Computed values

Compound & Symmetry & Functional & Result \\
\hline
PdTiS2 & C2/m & r2SCAN+rVV10 & conventional cell volume 2436 Å³; number of formula units Z 36 \\
MoBa3O6 & P-1, no. 2 & r2SCAN & conventional cell volume (Z = 2) 332.8 Å³ \\